Computed values

With r2SCAN, we obtain for hexagonal Al5C3N (P6_3mc) a gap slope with pressure of -8.1 meV/GPa, a calculated gap slope with log volume of 1.43 eV, a calculated least direct gap slope with log volume of 1.29 eV and a hydrostatic bulk modulus of 176 GPa. Calculations on TiOF (P2/m) with r2SCAN+U yield a gap slope with pressure of -21.0 meV/GPa, a calculated gap slope with log volume of 3.67 eV, a calculated least direct gap slope with log volume of 1.16 eV, a log moment slope with log volume of 1.02 and a hydrostatic bulk modulus of 175 GPa.